crystal; symmetry; theory; result
Ba2BiAt; R-3m; r²SCAN+rVV10; "electron mass (in the ab plane) 0.40 m_e; electron mass (along c) 0.39 m_e"
Rb2BeF4; Pnma; DFT (r2SCAN); "electron mass (along b) 0.50 m_e; electron mass (along c) 0.51 m_e; electron mass (along a) 0.53 m_e"
LaCuO3; Pnma; DFT (r2SCAN); "electron mass (along a) 0.72 m_e; electron mass (along c) 0.96 m_e; electron mass (along b) 2.3 m_e"
Ga2S3; Imm2; DFT (r2SCAN); "electron mass (along a) 0.21 m_e; electron mass (along c) 0.29 m_e; electron mass (along b) 0.39 m_e"
CsBa(CO3)F; P-6m2; DFT (r2SCAN); "electron mass (in the ab plane) 0.56 m_e; electron mass (along c) 0.55 m_e"
SmOI; P4/nmm; r²SCAN+rVV10; "electron mass (in the ab plane) 1.5 m_e; electron mass (along c) 1.1 m_e"
Cs5TlCl6; C2/m; r²SCAN+rVV10; "electron mass (at 14° from a) 1.6 m_e; electron mass (along b) 1.9 m_e; electron mass (at 14° from the normal to the ab plane) 3.4 m_e"
Rb3Pr2PmS6; C2/m; r²SCAN+rVV10; "electron mass (along a) 0.51 m_e; electron mass (along b) 0.51 m_e; electron mass (normal to the ab plane) 0.71 m_e"
Fe6O5F7; P1; r²SCAN+U; electron mass (at 3° from [01−1]) 26 m_e
kermesite (Sb2OS2); -; r²SCAN+rVV10; "electron mass (at 18° from the normal to the bc plane) 0.19 m_e; electron mass (along b) 2.6 m_e; electron mass (normal to the ab plane) 26 m_e"
NaTiBr4; P2/m; r²SCAN+U+rVV10; "electron mass (along b) 8.4 m_e; electron mass (at 17° from the normal to the ab plane) 18 m_e; electron mass (at 17° from a) 36 m_e"
BaSn2O3; C2/m; r²SCAN+rVV10; "electron mass (along b) 0.33 m_e; electron mass (at 23° from the normal to the ab plane) 0.91 m_e; electron mass (at 10° from [10−1]) 2.9 m_e"
LaO2; P-1; DFT (r2SCAN); "electron mass (at 5° from [101]) 6.7 m_e; electron mass (at 18° from [1−10]) 9.9 m_e; electron mass (at 18° from [11−1]) 15 m_e"